Computed values

According to r2SCAN+rVV10, Tm16SbTe26 in No. 5 (remark: 4f moments left out) has a net moment of 0.00 μB/atom.
According to r2SCAN+U, CuAlO2 in Pna21 has a net moment of 0.00 μB/atom.
According to DFT (r2SCAN), Mg4Y3 in No. 176 has a net moment of 0.04 μB/atom.
At the r2SCAN+rVV10 level, Bi2Ba2O7 in No. 74 shows a net moment of 0.00 μB/atom.
At the DFT (r2SCAN) level, B6P in No. 64 shows a net moment of 0.00 μB/atom.
According to DFT (r2SCAN), U5Ge4 in No. 193 has a net moment of 1.66 μB/atom.
According to DFT (r2SCAN), AgAsF7 in No. 62 has a net moment of 0.00 μB/atom.
According to DFT (r2SCAN), Al3Na4Ge3HO12 in No. 218 has a net moment of 0.00 μB/atom.